Simulation summary

tetragonal Co1 La1 P1 [I41md, no. 109] was studied in r²SCAN+rVV10 (remark: doubtful: a missing or small moment may come from starting with too little spin, or none), where its V/N equals 18.6 Å^3/atom.
Within r²SCAN, monoclinic F13 Na5 Nb2 [C2/m, no. 12] is found to have a V/N of 12.9 Å^3/atom.
trigonal C2 Y3 [P-3m1, no. 164] was studied in r²SCAN, where its 300 K resistivity of 8-nm-wide square nanowires from r2SCAN, corrected for spin-orbit interaction where applicable equals 53.4 uOhm cm, its electron Drude lifetime τD at T = 300 K from r2SCAN, with spin–orbit correction if any equals 28.4 fs, its phonon-limited resistivity at 77 K from the Ziman formula (r2SCAN, including any spin-orbit correction) equals 4.67 uOhm cm, its r2SCAN plasma frequency equals 2.03 eV, its r2SCAN phonon-limited temperature coefficient of resistivity α at 300 K with any correction for spin-orbit coupling equals 0.408 % per K and its ρ_max/ρ_min over directions (r2SCAN, SOC-corrected where applicable) equals 10.15.
ilmenite-type NaMnCl3 (for T = 300 K) was studied in r²SCAN+U, where its lattice component of thermal conductivity (κl) equals 1.4 W/mK, its isotopically pure lattice thermal conductivity equals 1.4 W/mK, its lattice thermal conductivity at a crystallite size of 100 nm equals 1.1 W/mK, its lattice thermal diffusivity equals 0.81 mm²/s, its CV equals 1.68 MJ/(m³ K) and its heat-capacity-weighted anharmonic linewidth-to-frequency ratio in percent equals 5.4.
hexagonal Mo1 S8 W3 [P-6m2, no. 187] was studied in r²SCAN with spin–orbit coupling (remark: The undoped crystal's own electrons and holes change the coefficient by 10 μV/K or more up to 10¹⁸ per cm³ at 900 K, and the second set's often at heavier doping and lower temperature too. Those values hang on the gap, and on giving electrons and holes the same relaxation time. r2SCAN usually makes a gap too narrow), where its intrinsic S at T = 600 K (DOS scattering model) equals 355 μV K⁻¹ and its intrinsic S at T = 900 K (DOS scattering model) equals 333 μV K⁻¹.
Si_Ga–H_i in monoclinic Ga2O3 was studied in HSE06, where its spin magnetic moment in the +2 charge state equals 0 μ_B and its spin magnetic moment in the 0 charge state equals 0 μ_B.
orthorhombic Mo5 Sc1 W6 [Immm, no. 71] was studied in r²SCAN, where its electronic density of states N(EF) with SO coupling equals 0.51 per eV per atom.
Within r²SCAN, cubic Mg1 Pt4 Sr1 [F-43m, no. 216] is found to have a mean net atomic charge of Sr from Bader analysis of 1.36 e, a mean net atomic charge of Mg from Bader analysis of 1.60 e and a mean net atomic charge of Pt from Bader analysis of -0.74 e.
Within r²SCAN, monoclinic Ag2 Ca1 Cu1 F6 [P21/c, no. 14] is found to have a B0 of 72 GPa.
Within r²SCAN, monoclinic Cd1 O7 S2 [P21/c, no. 14] is found to have a modulus of rigidity of 14.9 GPa, an E-modulus of 36.0 GPa, a Poisson's coefficient ν of 0.21, a ρ of 3.42 g/cm³, a bulk modulus of 19.8 GPa and an elastic anisotropy index Aᵁ of 0.98.
Within r²SCAN, hexagonal Ca1 Rh3 Si2 [P6/mmm, no. 191] is found to have a mean Ca Bader volume of 13.3 Å3, a mean Rh Bader volume of 19.8 Å3 and a mean Si Bader volume of 11.9 Å3.
Within r²SCAN, orthorhombic Cr1 Ir1 Rh1 W1 [Pmmm, no. 47] is found to have a magnitude of the Cr spin magnetic moment with spin-orbit coupling of 2.03 μ_B.